Crystal & Space group & Method & Cell volume [Å³] & Number of formula units Z \\
\hline
CaZn2Ga2 & Fmmm & HSE12 & 385.9 & 4 \\